First-principles data

Compound, Symmetry, Theory, Result
ZrHf3O8, "P-4m2, tetragonal", SevenNet-0 (machine-learned potential), volume of the unit cell 136.6 Å³; number of formula units Z 1
K2Mg2Se2S, C2/m, r2SCAN+rVV10, cell volume 385.0 Å³; number of formula units Z 2
Pb2Zr7C6, "R-3m, rhombohedral", DFT (r2SCAN), "unit cell volume (hexagonal axes, Z = 3) 734.4 Å³"
TaSc4N5, "I4/m, tetragonal", DFT (r2SCAN), volume of the unit cell (20 atoms) 221.0 Å³
NiY2F8, "C2/m, monoclinic", hybrid DFT (HSE06), conventional cell volume (Z = 2) 289.3 Å³
ordered In0.5Al0.5Sb, "P-4m2, tetragonal", LAK, unit cell volume (4 atoms) 135.6 Å³
Al2CuAgS4, "I-42m, tetragonal", rev-vdW-DF2, cell volume V 317.0 Å³; number of atoms in the cell 16
AuSbTe, "P2_12_12_1, orthorhombic", r2SCAN+rVV10, unit cell volume 339.2 Å³; number of atoms in the cell 12
TiWNb2O8, "Pm, monoclinic", MACE-MPA-0 (machine-learned potential), volume of the unit cell (Z = 1) 143.9 Å³
Ga4Si2As2TeSe3, "P3m1, trigonal", vdW-DF3-opt2, cell volume V (12 atoms) 299.9 Å³; volume per atom 24.99 Å³
Sn2NbS6, "C2/m, monoclinic", rVV10, conventional cell volume (18 atoms) 411.9 Å³; volume per atom 22.88 Å³
RuCuTi2, P4/mmm, rev-vdW-DF2, conventional cell volume (4 atoms) 57.63 Å³
Au4K2Rb2Se3S, "Imm2, orthorhombic", DFT-PBEsol, volume of the unit cell 721.3 Å³; number of formula units Z 2
KP8, "P1, triclinic", r2SCAN+rVV10, volume of the conventional unit cell 470.3 Å³; number of formula units Z 2
Ni7W, "P-6m2, hexagonal", DFT (r2SCAN), volume of the conventional unit cell 88.23 Å³; number of atoms in the cell 8
CaW2B6, Immm, DFT (r2SCAN), volume of the conventional unit cell (Z = 2) 187.0 Å³